Task: estimate the r²SCAN+rVV10 with HSE06 band edges result for MgAl2S4 on ZrS3.
Answer: ΔE_c (MgAl2S4 relative to ZrS3) 1.68 eV

Q: What does r²SCAN+rVV10 with HSE06 band edges give for a bilayer with SnSe2 on top of ZrSe2?
A: The ΔE_c (SnSe2 relative to ZrSe2) is -0.148 eV.

Q: What does r²SCAN+rVV10 with HSE06 band edges give for a bilayer with phosphorene on top of WSTe?
A: The ΔE_c (phosphorene relative to WSTe) is -0.788 eV.

Q: What does r²SCAN+rVV10 with HSE06 band edges give for a bilayer with HfNBr on top of PtSe2?
A: The ΔE_c (HfNBr relative to PtSe2) is 0.068 eV.

Task: estimate the r²SCAN+rVV10 with HSE06 band edges result for a bilayer with phosphorene on top of GaSe.
Answer: ΔE_c (phosphorene relative to GaSe) -0.432 eV